According to PET-MAD-S 1.6 (machine-learned potential), In2BAl2As5 (R3m, #160) has a cell volume (hexagonal axes) of 694.9 Å³ and a number of formula units Z of 3.
According to DFT (PBE), CaBaSi (P4/nmm, #129) has a cell volume (Z = 2) of 202.4 Å³ and a volume per atom of 33.74 Å³.
At the DFT (PBEsol) level, AlZnIr2 (P4/mmm, #123) shows a unit cell volume (Z = 1) of 53.36 Å³.
According to r2SCAN meta-GGA, Ga2Au2Sr (P4/nmm, #129) has a volume of the unit cell (Z = 2) of 213.8 Å³.
According to r2SCAN meta-GGA, Zr5SiSb3 (P63/mcm, #193) has a cell volume (18 atoms) of 378.0 Å³.
At the MACE-MPA-0 (machine-learned potential) level, PbCaO2 (Pmma, #51) shows a cell volume V of 137.0 Å³ and a number of atoms in the cell of 8.
According to PBE+D3(BJ), W2MoReTe8 (Pm) has a unit cell volume of 294.1 Å³ and a number of formula units Z of 1.
According to LAK, B1 NaCl has a unit cell volume of 170.7 Å³ and a number of formula units Z of 4.
According to r2SCAN meta-GGA, Sc2NS (R-3m) has a cell volume (hexagonal axes, 12 atoms) of 171.8 Å³.
According to r2SCAN+rVV10, ZnCu2SiTe4 (Pmn21, #31) has a cell volume of 418.7 Å³ and a number of atoms in the cell of 16.
According to r2SCAN meta-GGA, CoTiH5 (P4/mmm, #123) has a volume of the conventional unit cell (7 atoms) of 39.90 Å³ and a volume per atom of 5.700 Å³.
According to DFT (PBEsol), ZrSc2Sr3O9 (P-3m1, #164) has a unit cell volume of 206.6 Å³ and a number of formula units Z of 1.
According to HSE12s, La2YO4Cl (P4/mmm, #123) has a conventional cell volume of 146.0 Å³ and a number of formula units Z of 1.
According to MACE-MPA-0 (machine-learned potential), AgSn4Se5 (I4/m) has a volume of the unit cell of 519.4 Å³, a number of formula units Z of 2 and a volume per atom of 25.97 Å³.
At the PET-OMAD-S (machine-learned potential) level, SrFI (P4/nmm, #129) (remark: doubtful: it relaxed to a cell whose proportions differ from the given one's by over 8%) shows a unit cell volume of 157.9 Å³ and a number of formula units Z of 2.
According to rev-vdW-DF2, ordered Sn0.5Ge0.5O (Pc, #7) has a cell volume V of 142.6 Å³ and a number of atoms in the cell of 8.